AlGaZn3Se6 in R3; r²SCAN shifted to the HSE06 gap; no(589 nm): 2.60; real part of the refractive index for E ∥ c at 589 nm: 2.63
CsAlO2 (cesium aluminate) in Fd-3m; r²SCAN; position of the strongest infrared absorption band: 855 cm-1; integrated intensity of the strongest infrared absorption band: 1353 km/mol; total infrared intensity: 2309 km/mol; highest polar longitudinal optical phonon frequency: 924 cm-1